First-principles data

r²SCAN predicts that half-Heusler HfCoSb has a unit cell volume of 218.3 Å³ and a number of formula units Z of 4.

r²SCAN gives hexagonal SrNi$_{2}$Al$_{9}$ [#191] a conventional cell volume of 209.5 Å³ and a number of atoms in the cell of 12.

r²SCAN gives ScMgZrRu [P4mm] a conventional cell volume of 79.92 Å³ and a number of atoms in the cell of 4.

PET-OMAD-S (machine-learned potential) gives trigonal BaCd$_{2}$O$_{3}$ [#164] a unit-cell volume (Z = 1) of 90.62 Å³.

r2SCAN+D3(BJ)+SOC gives Mo4InB2P [P-6m2] a unit cell volume (8 atoms) of 109.9 Å³ and a volume per atom of 13.74 Å³.

GGA-PBEsol gives monoclinic In$_{2}$Cu$_{2}$Hf$_{2}$Se$_{5}$S [#6] a unit cell volume of 273.3 Å³ and a number of atoms in the cell of 12.

AM05 predicts that cubic NaPbRhH$_{6}$ [#216] has a conventional cell volume (Z = 4) of 399.3 Å³.

GGA-PBEsol predicts that trigonal Hf$_{3}$SiNb$_{2}$N$_{6}$ [#164] has a volume of the conventional unit cell (Z = 1) of 126.3 Å³.

r²SCAN gives tetragonal Mg$_{2}$Cd$_{3}$TeS$_{4}$ [#119] a unit cell volume (20 atoms) of 519.2 Å³.

r²SCAN gives Heusler Ru$_{2}$MnGe a unit cell volume of 213.0 Å³, a number of formula units Z of 4 and a volume per atom of 13.31 Å³.

GGA-PBEsol predicts that triclinic AlPS$_{3}$Se [#1] has a unit cell volume of 137.4 Å³ and a number of formula units Z of 1.

HSE12s gives tetragonal TiVGe [#139] a unit-cell volume (Z = 4) of 176.6 Å³.

GGA-PBEsol predicts that orthorhombic Be$_{2}$ZnF$_{6}$ [#21] has a volume of the unit cell of 270.8 Å³, a number of formula units Z of 2 and a volume per atom of 15.05 Å³.

MS2 predicts that B1 calcium oxide has a unit-cell volume (8 atoms) of 109.5 Å³ and a volume per atom of 13.68 Å³.

GGA-PBE predicts that tetragonal GeSi$_{5}$N$_{8}$ [#82] has a cell volume V of 281.7 Å³, a number of atoms in the cell of 28 and a volume per atom of 10.06 Å³.

r2SCAN+U gives tetragonal Ru$_{2}$VO$_{6}$ [#136] a cell volume V (Z = 2) of 185.9 Å³.